β-Si3N4 [P6_3/m, hexagonal], O_i-B_Si pair by r2SCAN meta-GGA (remark: the host may rearrange around B_Si–O_i(-3); B_Si–O_i can rearrange into a lower defect) → transition level above valence band (-1/-3) 2.36 eV
CrNi3Sb4 [P-3m1, trigonal] by r2SCAN meta-GGA → electrons per atom (filled shells, Cr 3d) 5.0, band centre from the Fermi level (filled shells, Cr 3d) -2.15 eV, electrons per atom (filled shells, Ni 3d) 8.9, band centre from the Fermi level (filled shells, Ni 3d) -2.34 eV, electrons per atom (filled shells, Sb 5s) 1.7, band centre from the Fermi level (filled shells, Sb 5s) -9.96 eV
BaMgAu4Zn2 [R-3m, rhombohedral] by r2SCAN meta-GGA → volume 21.1 Å³ per atom
MnCo3Al2 [P4/mmm, tetragonal] by PBEsol+DMFT → largest lasting moment of a d shell in the paramagnet 3.366 μB, largest instantaneous moment of a d shell 3.565 μB
WPtAl [P4/nmm, tetragonal] by DFT (PBEsol) → density of states within about 0.4 eV of the Fermi level 0.435 states/eV per atom
luzonite-type InGa3P4 [P-43m], interstitial Ga by r2SCAN with HSE06 band edges (remark: further charges may be stable) → zero phonon line (electron capture at charge +2) 1.60 eV, relaxation energy (electron capture at charge +2) 0.09 eV, emission peak if radiative (electron capture at charge +2) 1.51 eV, emission width at 300 K (electron capture at charge +2) 0.16 eV
Er2SiAt2 [P-3m1, trigonal] by r2SCAN+rVV10 → electron density of states mass 1.2 m_e, effective density of conduction states at 300 K 3.2e+19 per cm³, distance to the next conduction band 2.67 eV, hole mass 0.69 m_e, hole density of states mass 1.4 m_e, effective density of valence states at 300 K 4.1e+19 per cm³
C12H17NO2S4 [P-1] by r2SCAN+rVV10 → nearest neighbours (C–H) 1.08 Å, nearest neighbours (C–C) 1.38 Å, nearest neighbours (O–S) 1.45 Å, nearest neighbours (N–S) 1.62 Å, nearest neighbours (C–S) 1.77 Å
V11Al [Immm, orthorhombic] by r2SCAN meta-GGA → elastic constant (C11) 186 GPa, elastic constant (C12) 121 GPa, elastic constant (C13) 116 GPa, elastic constant (C22) 220 GPa, elastic constant (C23) 98.8 GPa, elastic constant (C33) 204 GPa
ZnGa4As4S [R3m, rhombohedral] by r2SCAN meta-GGA → theoretical band gap 1.00 eV
KTlZrBr6 [P-31c, trigonal] by r2SCAN+rVV10 → formation energy -1.54 eV per atom
Hf4Zr2CoBi2 [Amm2, orthorhombic] by r2SCAN meta-GGA → volume 21.5 Å³ per atom
In3Al2N2P3 [Imm2, orthorhombic] by r2SCAN+rVV10 → formation energy -0.38 eV per atom
Bi2Ge2Te5 [R3m] by r2SCAN+rVV10 shifted to the HSE06 gap → theoretical onset above band gap 0.08 eV, onset of direct absorption at 10 per μm 1.15 eV, direct absorption at 589 nm 93 per μm, efficiency of an ideal solar cell 0.5 μm thick by direct absorption 13.0 %
Ba3(CO3)Cl4 [Pnma] by r2SCAN meta-GGA → electrons per atom (filled shells, Cl 3p) 5.8, band centre from the valence band top (filled shells, Cl 3p) -1.41 eV
CaY3Si8 [P-4m2, tetragonal] by r2SCAN meta-GGA → plasma frequency 4.65 eV, rms Fermi velocity 6.89 ×10⁵ m/s, resistivity times mean free path 16.8 ×10⁻¹⁶ Ω m², lowest plasma frequency 3.44 eV, highest plasma frequency 5.15 eV, resistivity times mean free path along best axis 14.0 ×10⁻¹⁶ Ω m²
Mg2Ni2Zn [Immm, orthorhombic] by r2SCAN meta-GGA → elastic constant (C11) 158 GPa, elastic constant (C12) 98.9 GPa, elastic constant (C13) 58.7 GPa, elastic constant (C22) 169 GPa, elastic constant (C23) 57.3 GPa, elastic constant (C33) 118 GPa
NaNi3O5 [Pnma, orthorhombic] by r2SCAN meta-GGA → density 5.22 g/cm³, energy above competing phases 38 meV/atom, cohesive energy 4.46 eV/atom
PbP7 [P2_1/c, monoclinic] by HSE06+SOC → undoped Seebeck coefficient (best conducting, 600 K) 897 μV/K, undoped Seebeck coefficient (best conducting, 900 K) 679 μV/K, undoped Seebeck coefficient (second, 600 K) -170 μV/K, undoped Seebeck coefficient (second, 900 K) -71 μV/K, undoped Seebeck coefficient (third, 600 K) -324 μV/K, undoped Seebeck coefficient (third, 900 K) -287 μV/K
K3Na3MgBr8 [R-3m] by r2SCAN+rVV10 → mean Bader basin volume (K) 21.5 Å³, mean Bader basin volume (Na) 9.8 Å³, mean Bader basin volume (Mg) 6.2 Å³, mean Bader basin volume (Br) 42.7 Å³
Zr3Cu2Zn [Cmmm, orthorhombic] by r2SCAN meta-GGA → absorption of a small sphere in water (400 to 700 nm) 17 μm²/μm³, absorption of a small sphere in water (700 to 1350 nm) 5.9 μm²/μm³
(10-1)-oriented CuTi2O2(PO4)2 surface [P2_1/c, monoclinic], terminated by TiO2 over O by r2SCAN meta-GGA → moment within spheres of topmost atoms (Cu) 0.70 μB
RbYCuBr5 [C2/c, monoclinic] by r2SCAN+rVV10 → formation energy -1.63 eV per atom
BeZrTe [Cmmm, orthorhombic] by r2SCAN+rVV10 → nearest neighbours (Be–Be) 2.11 Å, nearest neighbours (Be–Te) 2.39 Å, nearest neighbours (Be–Zr) 2.65 Å